When β-Sn (I4_1/amd, tetragonal) is calculated with TPSS, the cell volume is 110.4 Å³, the number of atoms in the cell is 4 and the volume per atom is 27.59 Å³.
We ran PET-OMat-S (machine-learned potential) on HfSi7C8 (P3m1, trigonal) and found that its cell volume is 178.7 Å³ and its number of formula units Z is 1.
When PtSSe (P2/m, monoclinic) is calculated with r²SCAN+D3(BJ), the cell volume is 119.7 Å³, the number of formula units Z is 2 and the volume per atom is 19.95 Å³.
We ran DFT-LDA on Cs2SiCl6 (Fm-3m, cubic) and found that its cell volume is 955.8 Å³ and its number of formula units Z is 4.
When CsCl-type PdMg (Pm-3m, cubic) is calculated with EAM (force field), the cell volume is 35.90 Å³, the number of atoms in the cell is 2 and the volume per atom is 17.95 Å³.
We ran DFT (PBEsol) on Nb2C (Pnma) and found that its cell volume is 165.3 Å³, its number of formula units Z is 4 and its volume per atom is 13.77 Å³.
We ran HISS on Sr2NaLaIr intermetallic (P4/mmm, tetragonal) and found that its cell volume (Z = 1) is 203.8 Å³.
We ran r2SCAN meta-GGA on BaCa3Rh6Cu2 (R3m) and found that its cell volume (hexagonal axes, 36 atoms) is 645.1 Å³.
We ran r2SCAN meta-GGA on TiV2Si6 (C222) and found that its cell volume is 233.3 Å³ and its number of formula units Z is 2.
When RuCo2Pt3Ni2 intermetallic (P4mm, tetragonal) is calculated with RPBE, the cell volume (Z = 1) is 107.1 Å³ and the volume per atom is 13.39 Å³.
We ran HISS on the lanthanum copper hafnium nitride LaCuHf2N4 (Cmcm, orthorhombic) and found that its cell volume (32 atoms) is 402.2 Å³.
When the zirconium molybdenum sulfide ZrMoS4 (P-6m2, hexagonal) is calculated with GFN1-xTB (tight binding) (remark: doubtful: it relaxed to a cell whose proportions differ from the given one's by over 8%), the cell volume (Z = 1) is 116.8 Å³.
When ZrSiO4 (I4_1/amd, tetragonal) is calculated with r2SCAN meta-GGA, the cell volume (Z = 4) is 262.8 Å³.
We ran HSE06 hybrid DFT on the manganese cobalt bismuth sulfide MnCo2Bi3S6 (C2/m, monoclinic) (remark: doubtful) and found that its cell volume is 493.2 Å³ and its number of atoms in the cell is 24.
We ran r2SCAN meta-GGA on Ca4N2S (Fd-3m, cubic) and found that its cell volume is 1203 Å³ and its number of atoms in the cell is 56.
We ran r2SCAN meta-GGA on C49 TiSi2 and found that its cell volume (Z = 4) is 169.9 Å³.
We ran r2SCAN meta-GGA on BeB2C2 (Pmmn, orthorhombic) and found that its cell volume is 155.6 Å³ and its number of atoms in the cell is 20.
When the magnesium nickel gold nitride MgNi2AuN (P4/mmm, tetragonal) is calculated with HSE06 hybrid DFT, the cell volume is 60.14 Å³ and the number of formula units Z is 1.
When B20 RuGe (P213) is calculated with DFT-LDA, the cell volume (Z = 4) is 111.5 Å³.
When ThNbAsH (P4/nmm) is calculated with r2SCAN meta-GGA, the cell volume is 142.2 Å³ and the number of atoms in the cell is 8.
We ran r2SCAN meta-GGA on the strontium vanadium oxide Sr3VO5 (P4/ncc, tetragonal) and found that its cell volume (36 atoms) is 559.1 Å³ and its volume per atom is 15.53 Å³.
When LiGaGe (P63mc) is calculated with r2SCAN meta-GGA, the cell volume is 102.3 Å³ and the number of atoms in the cell is 6.
We ran DFT (PBEsol) on Zn2SSe (P6_3mc, hexagonal) and found that its cell volume is 166.4 Å³ and its number of atoms in the cell is 8.
When rock-salt ZrC (Fm-3m) is calculated with DFT (PBE), the cell volume is 104.5 Å³, the number of atoms in the cell is 8 and the volume per atom is 13.07 Å³.